* KBi2NbO6 [P-3]: HSE net magnetic moment per formula unit 0.00 μB
* cubic uranium diantimonide (USb2) [Pa-3]: DFT-LDA (remark: another spin order may be lower) net magnetic moment per formula unit 2.00 μB
* tetragonal Ni1 Rh5 Ti4 [P4/mmm]: GGA-PBE net magnetic moment per formula unit 0.33 μB
* Cs2HgSnPo4 [P4/nbm]: r2SCAN+rVV10 net magnetic moment per formula unit 0.00 μB
* tetragonal Bi3 Te1 Y4 [I4/mmm]: r2SCAN+rVV10 net magnetic moment per formula unit 0.00 μB
* orthorhombic Pt2 Sc5 Te2 [Cmce]: r²SCAN net magnetic moment per formula unit 0.00 μB
* CaPrSe2 [P4/mmm]: r²SCAN (remark: 4f moments left out) net magnetic moment per formula unit 0.00 μB
* monoclinic K1 Na8 O3 S9 V3 [Cc]: HSE net magnetic moment per formula unit 0.00 μB
* tetragonal B3 Nb2 O12 Ta1 [I41/amd]: HSE net magnetic moment per formula unit 0.00 μB
* trigonal Ba1 Sn2 [P-3m1]: GGA-PBE net magnetic moment per formula unit 0.00 μB
* Sr3InAs3 [Pnma]: r2SCAN+rVV10 net magnetic moment per formula unit 0.00 μB
* tetragonal Cu1 F2 O2 Sr2 [I4/mmm]: r²SCAN net magnetic moment per formula unit 0.00 μB
* FeNi2 [Cmmm]: DFT-LDA net magnetic moment per formula unit 3.79 μB
* monoclinic K1 O5 Si1 Ta1 [C2/c]: r²SCAN net magnetic moment per formula unit 0.00 μB
* VAu7 [I4/mmm]: r²SCAN (remark: another spin order may be lower) net magnetic moment per formula unit 2.71 μB
* hexagonal C1 Cr1 Ga1 Mo1 [P-6m2]: r²SCAN net magnetic moment per formula unit 2.09 μB
* rhombohedral Cu3 Re6 S5 Se3 Te3 Tl1 [R3c]: r²SCAN net magnetic moment per formula unit 0.00 μB
* CrRh2Sn [I4/mmm]: MS0 net magnetic moment per formula unit 0.00 μB
* Cs2RbTiF6 [P-1]: r2SCAN+U net magnetic moment per formula unit 1.0 μB
* trigonal Be8 C3 Mg1 N2 [P-3m1]: r²SCAN net magnetic moment per formula unit 0.00 μB
* tetragonal Al2 Fe1 Mn3 [P4/mmm]: HSE (remark: another spin order may be lower) net magnetic moment per formula unit 14.45 μB
* orthorhombic Sm1 Tl1 [Cmcm]: GGA-PBE (remark: 4f moments left out) net magnetic moment per formula unit 0.00 μB
* monoclinic Bi1 O6 Sc1 Sr2 [P21/c]: r²SCAN net magnetic moment per formula unit 0.00 μB
* orthorhombic Ta1 Te3 [Cmcm]: r2SCAN+rVV10 net magnetic moment per formula unit 0.00 μB